First-principles data

Compound & Symmetry & Case & Functional & Remark & Result \\
\hline
monoclinic W₂Zr₂N₃ & C2/m & -0.8% uniaxial deformation along [100] & PET-OMat-S (machine-learned potential) & - & volume 12.5 Å³/atom \\
Cs4TeSeS4 & Cm & - & r2SCAN+D3(BJ)-ATM & - & conduction-band effective mass 0.61 m_0 \\
monoclinic C₇H₆CuN₅ & P2₁ & - & r2SCAN+rVV10 & - & H 1s orbital occupancy per atom 0.6; centroid of the occupied H 1s PDOS (E_VBM = 0) -6.92 eV \\
rhombohedral Am₃Mn₂Sb₃O₁₄ & R-3m & - & HSE06 & - & calculated electronic band gap 2.20 eV \\
triclinic SnCsSe₃ & P-1 & As-on-Se substitution (As(Se)), 2i site at (0.19, 0.62, 0.61), under the growth conditions most favorable for the defect & r2SCAN+rVV10 with HSE06 band edges & - & formation energy with the Fermi level at midgap 1.06 eV \\
pseudowollastonite (CaSiO₃) & C2/c & N-on-O substitution (N(O)), 8f (0.11, 0.33, 0.12) & r2SCAN with HSE06 band edges & further charges may be stable & no. of unpaired electrons for defect charge 0 1; no. of unpaired electrons for defect charge -1 0.00 \\
monoclinic PdCa₂P₃ & P2₁/c & - & r2SCAN & - & closest P–P contact distance 2.18 Å; nearest-neighbour Pd–P distance 2.35 Å; nearest-neighbour Ca–P distance 2.90 Å \\
Mg3VO4 & Cmmm & neutral O vacancy, site 4h at 0.24 0 0.5, O-rich & r2SCAN+U & - & change in total magnetic moment 0.0 Bohr magnetons \\
orthorhombic Ag₂RbAsS₄ & I222 & - & r2SCANh & - & formation energy per atom -0.50 eV atom⁻¹ \\
tetragonal BeZnGe₂N₄ & I-4 & Be-site vacancy (V(Be)) & r2SCAN with HSE06 band edges & further charges may be stable & zero-phonon line for electron capture in charge state -1 2.12 eV; relaxation energy for electron capture in charge state -1 0.23 eV; free-to-bound emission peak (radiative electron capture, initial q = -1) 1.89 eV; PL FWHM (300 K, electron capture, initial charge -1) 0.26 eV \\
orthorhombic Sn₂InRu & Cmcm & - & r2SCAN & - & R at λ = 450 nm 51 %; R at λ = 550 nm 51 %; R at λ = 633 nm 49 %; R at λ = 650 nm 49 % \\
triclinic AgAuO₂H₂ & P-1 & - & r2SCAN+rVV10 & - & formation energy per atom -0.53 eV atom⁻¹ \\